DFT results

hexagonal Br1 Eu1 H1 S1 (#186); r2SCAN+rVV10; magnetic moment: 1.75 μB/atom
rhombohedral BiFeO3, +2% biaxial strain in (10-10), no Poisson relaxation; r2SCAN+rVV10; magnetic moment: 0.00 μB/atom [expt.: BiFeO3 (perovskite): saturation moment per atom = 0.01 μB (in a saturating field, 5 K, weak ferromagnetism of canted antiferromagnet, epitaxial film, SQUID magnetometry)]
CaEuH2Cl2 (P4mm); r2SCAN; magnetic moment: 1.17 μB/atom
orthorhombic Np1 O8 Pb2 Zn1 (#65); r2SCAN; magnetic moment: 0.00 μB/atom
triclinic In1 O8 Ta1 Zr2 (#2); r2SCAN; magnetic moment: 0.00 μB/atom
FePd6Au5 (Cmmm), (010) surface, 11.9 Å film; r2SCAN; magnetic moment: 0.39 μB/atom
Ta2Fe3Ge (P63/mmc); r2SCAN; magnetic moment: 0.00 μB/atom
tetragonal Mg1 Y3 (#123); r2SCAN; magnetic moment: 0.17 μB/atom